Rb₂MnI₄ (I4/mmm) by HSE06 => unit-cell volume (14 atoms) 620.1 Å³
ScVH₆ (P4/mmm) by GGA-PBEsol => cell volume V 44.72 Å³, number of formula units Z 1, volume per atom 5.590 Å³
InGa₂BSb₃P (Cm) by HISS => unit cell volume 395.7 Å³, number of atoms in the cell 16
TiCu₂Ag₆ (Immm) by EAM (force field) => unit cell volume (Z = 2) 292.1 Å³, volume per atom 16.23 Å³
ScLuO₃ (P3m1) by r²SCAN => conventional cell volume (Z = 1) 58.67 Å³
Fe₂CoPt₂MnNi₂ (C2/m) by GGA-PBE => volume of the unit cell (16 atoms) 205.4 Å³
Cu₂Co₂PtNi (P4/mmm) by SOGGA11 => volume of the unit cell 76.46 Å³, number of formula units Z 1
Cd₇S₃Se₂Te₂ (Imm2) by GGA-PBE => unit cell volume (Z = 2) 834.2 Å³
CsCl-type GdAg (Pm-3m) by r2SCAN+rVV10 => unit cell volume 47.70 Å³, number of atoms in the cell 2
AgGa₅S₄Se₄ (P4̄2m) by GGA-PBEsol => volume of the unit cell (14 atoms) 318.1 Å³
K2CaAs2O7 (P21/c) by r²SCAN => volume of the unit cell 757.0 Å³, number of atoms in the cell 48
TaWMo₂ (Fm3̄m) by GGA-PBE => unit cell volume 261.5 Å³, number of atoms in the cell 16
BaCoSi2 (Cmcm) by r²SCAN => unit-cell volume (16 atoms) 334.4 Å³
Ti₃MoRu₂ (P4/mmm) by GGA-PBEsol => cell volume V 87.11 Å³, number of atoms in the cell 6, volume per atom 14.52 Å³
SnMg₃O₄ (P4̄m2) by AM05 => unit-cell volume 108.8 Å³, number of atoms in the cell 8, volume per atom 13.60 Å³
CoNi2Cu2 (I4/mmm) by MACE-MPA-0 (machine-learned potential) => conventional cell volume 113.8 Å³, number of formula units Z 2
ZrTaAg (P4/nmm) by r²SCAN => unit cell volume (Z = 2) 115.1 Å³
Sc3CAs (Cmcm) by r2SCAN+rVV10 => unit cell volume (20 atoms) 343.2 Å³, volume per atom 17.16 Å³
CdZn₂SSe₂ (P3m1) by LDA => unit cell volume 136.8 Å³, number of formula units Z 1
LaAt₃ (Cmcm) by rVV10 => cell volume 684.9 Å³, number of formula units Z 4
Sc₂CO (R3̄m) by r2SCAN+rVV10 => unit cell volume (hexagonal axes) 142.6 Å³, number of atoms in the cell 12
CaPdGa (P21/c) by HISS => cell volume V 252.8 Å³, number of formula units Z 4
V₂Re₂S₃Te₅ (P3m1) by r2SCAN+rVV10 (remark: doubtful) => cell volume V 271.2 Å³, number of atoms in the cell 12
W₂IrRh (I4/mmm) by r²SCAN => unit cell volume (Z = 2) 118.0 Å³
LiPbCr₂F₉ (C2/c) by PBE+U => cell volume 705.6 Å³, number of atoms in the cell 52
Th₃PaC₄ (I4/mmm) by GGA-PBEsol => unit cell volume 286.7 Å³, number of formula units Z 2
KNaPuCl₆ (Cm) by r²SCAN (remark: doubtful: the cell isn't fully relaxed) => conventional cell volume (18 atoms) 528.3 Å³
MnZr₃O (Cmcm) by r2SCAN+rVV10 => cell volume V (20 atoms) 320.3 Å³, volume per atom 16.02 Å³
tetragonal PdO by GGA-PBEsol => unit cell volume (4 atoms) 49.13 Å³
Hf₂ZrPt (P4/mmm) by GGA-PBEsol => volume of the conventional unit cell 78.42 Å³, number of atoms in the cell 4
ZrSeTe (C2/m) by r2SCAN+D3(BJ) => unit cell volume 341.4 Å³, number of formula units Z 4
Ru₃P₄ (C2/m) by r2SCAN+rVV10 => cell volume (154 atoms) 2147 Å³, volume per atom 13.94 Å³